Task: estimate the r²SCAN result for LaAlSn2 [P4/mmm].
Answer: plasma frequency ω_p 5.80 eV, v_F,rms 8.65 ×10⁵ m/s, resistivity–mean free path product (ρλ) 13.7 ×10⁻¹⁶ Ω m², minimum plasma frequency 5.65 eV, largest principal plasma frequency 5.88 eV and best-axis ρλ 13.6 ×10⁻¹⁶ Ω m²

Q: What does r²SCAN give for Sr2Mg3Au2 [C2/m]?
A: The plasma frequency ω_p is 4.23 eV, the v_F,rms is 6.40 ×10⁵ m/s, the resistivity–mean free path product (ρλ) is 19.1 ×10⁻¹⁶ Ω m², the minimum plasma frequency is 3.38 eV, the largest principal plasma frequency is 5.05 eV and the best-axis ρλ is 14.4 ×10⁻¹⁶ Ω m².

Q: What does r²SCAN give for LaMgGa3 [I-4m2]?
A: The plasma frequency ω_p is 3.70 eV, the v_F,rms is 4.74 ×10⁵ m/s, the resistivity–mean free path product (ρλ) is 18.7 ×10⁻¹⁶ Ω m², the minimum plasma frequency is 3.38 eV, the largest principal plasma frequency is 4.27 eV and the best-axis ρλ is 13.7 ×10⁻¹⁶ Ω m².

Task: estimate the r²SCAN result for Y6Mg23Si [Fm-3m].
Answer: plasma frequency ω_p 2.56 eV, v_F,rms 3.35 ×10⁵ m/s and resistivity–mean free path product (ρλ) 28.8 ×10⁻¹⁶ Ω m²

Q: What does r²SCAN give for Fe2RuPt8 [C2/m]?
A: The plasma frequency ω_p is 3.89 eV, the v_F,rms is 3.28 ×10⁵ m/s, the resistivity–mean free path product (ρλ) is 13.1 ×10⁻¹⁶ Ω m², the minimum plasma frequency is 3.29 eV, the largest principal plasma frequency is 4.46 eV and the best-axis ρλ is 9.62 ×10⁻¹⁶ Ω m².

Q: What does r²SCAN give for Sc2MgAl [P4/mmm]?
A: The plasma frequency ω_p is 3.50 eV, the v_F,rms is 4.58 ×10⁵ m/s, the resistivity–mean free path product (ρλ) is 19.2 ×10⁻¹⁶ Ω m², the minimum plasma frequency is 2.65 eV, the largest principal plasma frequency is 3.86 eV and the best-axis ρλ is 16.1 ×10⁻¹⁶ Ω m².

Q: What does r²SCAN give for Nb4VSi3 [I4/mcm]?
A: The plasma frequency ω_p is 2.52 eV, the v_F,rms is 3.09 ×10⁵ m/s, the resistivity–mean free path product (ρλ) is 26.1 ×10⁻¹⁶ Ω m², the minimum plasma frequency is 2.51 eV, the largest principal plasma frequency is 2.53 eV and the best-axis ρλ is 25.2 ×10⁻¹⁶ Ω m².

Q: What does r²SCAN give for NiRu3Ga4 [Pmmm]?
A: The plasma frequency ω_p is 5.03 eV, the v_F,rms is 6.35 ×10⁵ m/s, the resistivity–mean free path product (ρλ) is 13.2 ×10⁻¹⁶ Ω m², the minimum plasma frequency is 4.47 eV, the largest principal plasma frequency is 5.50 eV and the best-axis ρλ is 11.4 ×10⁻¹⁶ Ω m².

Task: estimate the r²SCAN result for La3Ir4Sn4 [I-43m].
Answer: plasma frequency ω_p 0.88 eV, v_F,rms 2.36 ×10⁵ m/s, resistivity–mean free path product (ρλ) 160 ×10⁻¹⁶ Ω m² and current spin polarization 95 %

Q: What does r²SCAN give for Sc6NiAg2 [Amm2]?
A: The plasma frequency ω_p is 1.96 eV, the v_F,rms is 1.76 ×10⁵ m/s, the resistivity–mean free path product (ρλ) is 25.4 ×10⁻¹⁶ Ω m², the minimum plasma frequency is 1.70 eV, the largest principal plasma frequency is 2.36 eV and the best-axis ρλ is 20.0 ×10⁻¹⁶ Ω m².

Q: What does r²SCAN give for CaLaGa [Cmcm]?
A: The plasma frequency ω_p is 1.94 eV, the v_F,rms is 3.04 ×10⁵ m/s, the resistivity–mean free path product (ρλ) is 44.8 ×10⁻¹⁶ Ω m², the minimum plasma frequency is 1.39 eV, the largest principal plasma frequency is 2.37 eV and the best-axis ρλ is 32.1 ×10⁻¹⁶ Ω m².

Task: estimate the r²SCAN result for YNi6Ga4 [P-6m2].
Answer: plasma frequency ω_p 3.57 eV, v_F,rms 3.24 ×10⁵ m/s, resistivity–mean free path product (ρλ) 14.0 ×10⁻¹⁶ Ω m², minimum plasma frequency 3.50 eV, largest principal plasma frequency 3.72 eV and best-axis ρλ 12.5 ×10⁻¹⁶ Ω m²

Q: What does r²SCAN give for Ru2Sn13 [P-1]?
A: The plasma frequency ω_p is 3.17 eV, the v_F,rms is 4.98 ×10⁵ m/s, the resistivity–mean free path product (ρλ) is 26.2 ×10⁻¹⁶ Ω m², the minimum plasma frequency is 2.62 eV, the largest principal plasma frequency is 3.65 eV and the best-axis ρλ is 20.5 ×10⁻¹⁶ Ω m².

Task: estimate the r²SCAN result for YPdZnIn [F-43m].
Answer: plasma frequency ω_p 5.11 eV, v_F,rms 7.28 ×10⁵ m/s and resistivity–mean free path product (ρλ) 14.3 ×10⁻¹⁶ Ω m²

Task: estimate the r²SCAN result for Sc2GaSn [P21/m].
Answer: plasma frequency ω_p 3.48 eV, v_F,rms 3.89 ×10⁵ m/s, resistivity–mean free path product (ρλ) 16.5 ×10⁻¹⁶ Ω m², minimum plasma frequency 2.34 eV, largest principal plasma frequency 4.70 eV and best-axis ρλ 9.04 ×10⁻¹⁶ Ω m²

Q: What does r²SCAN give for Sr2Cu3Ge5 [Ibam]?
A: The plasma frequency ω_p is 3.79 eV, the v_F,rms is 6.05 ×10⁵ m/s, the resistivity–mean free path product (ρλ) is 22.9 ×10⁻¹⁶ Ω m², the minimum plasma frequency is 3.12 eV, the largest principal plasma frequency is 4.61 eV and the best-axis ρλ is 15.8 ×10⁻¹⁶ Ω m².